rutile SnO2 (P42/mnm), vacancy of Sn next to interstitial H / PBE0 (remark: v_Sn–H_i can rearrange into a lower defect) / transition level above valence band (-2/-3) 2.53 eV
Al3Ba2Ge (Pmm2, orthorhombic) / DFT (r2SCAN) / interband ε2 (0.5 eV) 7.6 / interband ε2 (0.75 eV) 9.0 / interband ε2 (1 eV) 10 / interband ε2 (1.25 eV) 14 / interband ε2 (1.5 eV) 14 / interband ε2 (2 eV) 13
Fe2Ba3O7 (I4/mmm, tetragonal) / hybrid DFT (HSE06) / theoretical gap of one spin 2.24 eV
Cu2AgAu (I4/mmm, tetragonal) / EAM (force field) / shear modulus (Hill average) 28.97 GPa / Young's modulus (Hill average) 80.74 GPa / elastic constant C11 172.7 GPa / elastic constant C12 104.7 GPa / elastic constant C13 122.7 GPa / elastic constant C33 122.6 GPa
SnY2Rb2S6 (C2/m, monoclinic) / r²SCAN+rVV10 / electron density of states mass 1.7 m_e / effective density of conduction states at 300 K 5.6e+19 per cm³ / distance to the next conduction band 1.62 eV / hole mass 1.3 m_e / hole density of states mass 2.8 m_e / effective density of valence states at 300 K 1.2e+20 per cm³
UThBa2S6 (P2_1/c, monoclinic) / r²SCAN+rVV10 / mean Bader basin volume (Ba) 27.6 Å³ / mean Bader basin volume (Th) 20.6 Å³ / mean Bader basin volume (U) 19.5 Å³ / mean Bader basin volume (S) 32.2 Å³
TlRbCs2Br6 (P2_1/c, monoclinic) / r²SCAN+rVV10 / mean Bader charge (Cs) 0.86 e / mean Bader charge (Rb) 0.83 e / mean Bader charge (Tl) 1.19 e / mean Bader charge (Br) -0.62 e
TlBrCl4 (C2/c) / r²SCAN+rVV10 shifted to the HSE06 gap / refractive index at long wavelengths 1.98 / electronic permittivity 3.92 / refractive index at 589 nm 2.09 / birefringence at long wavelengths 0.468 / birefringence at 589 nm 0.547 / onset of direct absorption at 1 per μm 2.98 eV